{"compound": "Hf6CoGeSb", "space_group": "P-6", "system": "(10-10) surface, no spin", "method": "r²SCAN", "surface energy per unit area [J m⁻²]": 1.78}
{"compound": "RbScC2O6", "space_group": "C2/c, No. 15", "system": "(2 2 -1)-oriented surface", "method": "r²SCAN", "surface energy per unit area [J m⁻²]": 0.44}
{"compound": "Li53N18H", "space_group": "P3m1, No. 156", "system": "(01-11)-oriented surface", "method": "r²SCAN", "remark": "may be polar", "surface energy per unit area [J m⁻²]": 0.94}
{"compound": "Ta2FeCoGeSb", "space_group": "I212121", "system": "(112) surface, no spin", "method": "r²SCAN+rVV10", "remark": "may be polar", "surface energy per unit area [J m⁻²]": 2.52}
{"compound": "ThBi2", "space_group": "P4/nmm", "system": "(001) surface, ending in Bi over Th", "method": "r²SCAN+rVV10", "surface energy per unit area [J m⁻²]": 0.76}
{"compound": "Fe6Co", "space_group": "R-3m", "system": "(0001) surface, 11.3 Å film", "method": "PBEsol", "surface energy per unit area [J m⁻²]": 3.20}
{"compound": "NiFe2B", "space_group": "Pnma, No. 62", "system": "(0 0 1)-oriented surface", "method": "r²SCAN", "surface energy per unit area [J m⁻²]": 2.45}
{"compound": "osarsite (OsAsS)", "space_group": "P2_1/c, No. 14", "system": "(1 0 0)-oriented surface", "method": "r²SCAN", "surface energy per unit area [J m⁻²]": 1.52}
{"compound": "Mg3ZnSe4", "space_group": "P-43m", "system": "(100) surface, ending in half a plane of Mg over 2 Se", "method": "r²SCAN+rVV10", "surface energy per unit area [J m⁻²]": 0.96}
{"compound": "IrCoGa2", "space_group": "P4/mmm", "system": "(110) surface, 6.3 Å film", "method": "HSE06", "remark": "doubtful: it includes the strain energy of another functional's geometry", "surface energy per unit area [J m⁻²]": 1.42}
{"compound": "Sc3C4", "space_group": "Immm, No. 71", "system": "(1 0 1)-oriented surface", "method": "r²SCAN", "surface energy per unit area [J m⁻²]": 1.73}
{"compound": "tetragonal perovskite TaSrO2N", "system": "(1 0 0)-oriented surface", "method": "r²SCAN", "surface energy per unit area [J m⁻²]": 1.31}